DFT results

Compound	Space group	Functional	Result
hexagonal BTe	P63/mmc	r2SCAN+rVV10	average volume per atom 20.9 A^3/atom
B2 VMn	-	PBEsol+DMFT at 600 K with a fixed double counting	magnetic-ion contribution to the states at the poorer edge of the DMFT gap (0 if there is no gap or a wide band sets it) 0.00 %; mean persistent Mn moment (DMFT) 0.19 μ_B